First-principles data

PET-OMAD-S (machine-learned potential) predicts that Ca1 O6 Sr1 Ti2 [I-42m, tetragonal] has a conventional cell volume of 227.8 Å³, a number of formula units Z of 2 and a volume per atom of 11.39 Å³.

PET-MAD-S 1.6 (machine-learned potential) gives Ga3 Rh4 Zr1 [R-3m, rhombohedral] a cell volume V (hexagonal axes) of 351.5 Å³, a number of formula units Z of 3 and a volume per atom of 14.64 Å³.

r²SCAN gives LiMgF3 [Cmcm] a unit cell volume (Z = 4) of 194.2 Å³.

PBEsol gives N1 W1 [P6<sub>3</sub>/mmc, hexagonal] a cell volume V of 39.87 Å³ and a number of formula units Z of 2.

r²SCAN predicts that Ge2 Rh1 Si1 Sr1 [I4mm, tetragonal] has a conventional cell volume of 194.3 Å³ and a number of formula units Z of 2.

rVV10 gives Ca2 P1 [R-3m, rhombohedral] a conventional cell volume (hexagonal axes) of 307.9 Å³, a number of atoms in the cell of 9 and a volume per atom of 34.21 Å³.

PET-OMat-S (machine-learned potential) predicts that Ni2 Pt1 Rh5 [Cm, monoclinic] has a volume of the conventional unit cell (Z = 2) of 217.0 Å³.

r²SCAN gives C2 Ga1 Nb3 [P6<sub>3</sub>/mmc, hexagonal] a unit cell volume of 160.1 Å³, a number of atoms in the cell of 12 and a volume per atom of 13.34 Å³.

r2SCAN+rVV10 gives Al15GeTe8S16 [Cm] a unit cell volume (Z = 2) of 2024 Å³.

r2SCAN+rVV10 gives Al1 F1 S1 [P3m1, trigonal] a unit cell volume (3 atoms) of 56.74 Å³ and a volume per atom of 18.91 Å³.

EAM (force field) predicts that Ag1 Al1 [P-3m1, trigonal] (remark: doubtful: it relaxed to a cell whose proportions differ from the given one's by over 8%) has a conventional cell volume (4 atoms) of 67.95 Å³.

r2SCAN+rVV10 gives Cl3 Pb1 Rb1 [Cmmm, orthorhombic] a volume of the unit cell (20 atoms) of 553.4 Å³ and a volume per atom of 27.67 Å³.

PET-MAD-S 1.6 (machine-learned potential) gives Hf2 Se1 [P6<sub>3</sub>/mmc, hexagonal] a unit cell volume of 125.1 Å³ and a number of formula units Z of 2.

CHGNet 0.3.0 (machine-learned potential) gives Ge1 Si7 [Amm2, orthorhombic] a unit cell volume (16 atoms) of 333.4 Å³.

r2SCAN+rVV10 predicts that C<sub>14</sub>H<sub>15</sub>BrO [P2<sub>1</sub>, monoclinic] has a cell volume V (62 atoms) of 581.6 Å³ and a volume per atom of 9.380 Å³.

r²SCAN predicts that I1 O6 Pa1 [R-3, rhombohedral] has a cell volume V (hexagonal axes) of 364.3 Å³ and a number of formula units Z of 3.

r²SCAN gives LiInSe2 [R-3m] a conventional cell volume (hexagonal axes, 12 atoms) of 260.2 Å³ and a volume per atom of 21.68 Å³.

LDA gives Pb1 Sn1 [R-3m, rhombohedral] a unit-cell volume (hexagonal axes) of 169.4 Å³ and a number of formula units Z of 3.

PET-OMAD-S (machine-learned potential) predicts that Ag3 Bi2 Cs3 [P-6m2, hexagonal] has a conventional cell volume (Z = 1) of 309.0 Å³.

PET-OMat-S (machine-learned potential) predicts that O7 Re2 Zn2 [Fd-3m, cubic] has a unit cell volume of 1049 Å³ and a number of atoms in the cell of 88.

PET-MAD-S 1.6 (machine-learned potential) predicts that Al1 B1 In2 N4 [I-4, tetragonal] has a volume of the unit cell of 177.8 Å³, a number of formula units Z of 2 and a volume per atom of 11.11 Å³.

PBEsol gives Ge3 Pb3 Si2 [Pmm2, orthorhombic] a unit-cell volume of 226.0 Å³ and a number of formula units Z of 1.

RPBE predicts that PbCdSeTe [Cm] has a volume of the conventional unit cell of 245.3 Å³ and a number of formula units Z of 2.

SevenNet-0 (machine-learned potential) gives SmIrAl6 [P4/mmm] (remark: not the ground state) a cell volume V of 153.0 Å³ and a number of formula units Z of 1.